Calculated properties

| compound | symmetry | method | result |
|---|---|---|---|
| lautite (CuAsS) | Pnma | r2SCAN | rms displacement along one axis at 298 K (Cu) 0.114 Å; rms displacement along one axis at 298 K (As) 0.091 Å; rms displacement along one axis at 298 K (S) 0.094 Å |
| tetragonal CsAuCl3 perovskite | I4/mmm | r²SCAN+rVV10 | rms displacement along one axis at 298 K (Cs) 0.177 Å; rms displacement along one axis at 298 K (Au) 0.126 Å; rms displacement along one axis at 298 K (Cl) 0.166 Å |
| BaCaFeF7 | P2/c | r²SCAN+U | rms displacement along one axis at 298 K (Ba) 0.105 Å; rms displacement along one axis at 298 K (Ca) 0.089 Å; rms displacement along one axis at 298 K (Fe) 0.086 Å; rms displacement along one axis at 298 K (F) 0.126 Å |
| cubic Laves phase Al$_{2}$Sr | - | r2SCAN | rms displacement along one axis at 298 K (Sr) 0.089 Å; rms displacement along one axis at 298 K (Al) 0.099 Å |